DFT results

According to GGA-PBEsol, Cd₄Ca₄SiGe₃ (I4mm) has a ΔEf of -0.45 eV atom⁻¹.
At the r²SCAN level, Zn₅Ni₆Nb (P2/m) shows a L* of 81, an a* of 0.00, a colour coordinate b* of 4 and a CIELAB chroma C* of 4.
According to GGA-PBEsol, Cd substituting for La in hexagonal La2O3 (P-3m1) (1 in 18) has a net spin magnetization integrated over the cell of 1 μ_B and a maximum site-projected spin moment of 0.134 μ_B.
At the r²SCAN level, Sc₄SiSe₃ (I4/mmm) shows an ε2^inter(0.5 eV) of 19, an ε2^inter(0.75 eV) of 12, an ε2^inter(1 eV) of 5.4, an ε2^inter(1.25 eV) of 5.5, an ε2^inter(1.5 eV) of 6.8 and an ε2^inter(2 eV) of 8.2.
At the r²SCAN level, Hf3CuZn2 (P4/mmm) shows a Cu atomic magnetic moment μ(Cu) of 0.08 μ_B.
At the r²SCAN level, ZrSrGe₂O₇ (C2) shows a conduction-band density-of-states effective mass of 0.50 m0, a conduction-band effective DOS at 300 K of 8.9e+18 per cm³, an energy separation between the two lowest conduction bands of 0.75 eV, a mh* of 3.4 m0, a m*_DOS,h of 4.5 m0 and a valence band effective density of states Nv at 300 K of 2.4e+20 per cm³.
At the r2SCAN+rVV10 level, B₁₃C₂ (0001) on TaO₂ (100) shows a work of separation per unit area of 3.30 J m⁻², a shortest film–substrate distance of 1.43 Å and a V_CPD of 0.921 eV.
At the r²SCAN level, ThCe₂Ca₃N₆ (C2/m) shows a C46 of 12.3 GPa.
At the r²SCAN level, Ti5NbC5 (Cm) shows a total magnetic moment per atom of 0.00 μB/atom.
According to r2SCAN+rVV10, Hg3SiSe2F6 (P-3m1) has a dNN(Si–F) of 1.70 Å and a dNN(Hg–Se) of 2.48 Å.
At the r²SCAN level, PdAu2O4 (P4/ncc) shows an atomic volume of 12.8 A^3/atom.
At the vdW-DF-C09 level, CdAlZn₆Ca₈ (Cmmm) shows a density of electronic states g(E) within roughly 0.4 eV on either side of the Fermi level of 0.646 states/eV per atom.
According to HSE06+BSE, ZrSc₂CaO₆ (R3) has an exciton binding energy (lowest direct state) of 0.909 eV, a lowest optically allowed excitonic transition energy of 5.298 eV and an index of refraction at 589 nm (excitons included) of 2.132.
According to r²SCAN, AuNb (P4/mmm) has a ΔEf of -0.13 eV atom⁻¹.
According to r2SCAN+rVV10 shifted to the HSE06 gap, KPI₄ (C2) has a refractive index nb at 589 nm of 2.23, a principal refractive index at 589 nm (28° from a) of 2.46 and a n (λ = 589 nm, E at 41° to c) of 3.14.
According to r2SCAN+rVV10, AlPTe₄ (P-42c) (at 300 K) has a lattice thermal conductivity along the a axis of 0.93 W/m-K, a lattice thermal conductivity along the b axis of 0.93 W/m-K and a c-axis lattice thermal conductivity of 0.63 W/m-K.